## chalcopyrite AlGaP$_2$, free holes
r2SCAN+SOC results
Seebeck coefficient at 300 K (doping 1e+18 per cm³): 553 μV/K
Seebeck coefficient at 300 K (doping 1e+19 per cm³): 357 μV/K
Seebeck coefficient at 300 K (doping 1e+20 per cm³): 180 μV/K
Seebeck coefficient at 300 K (doping 1e+21 per cm³): 51 μV/K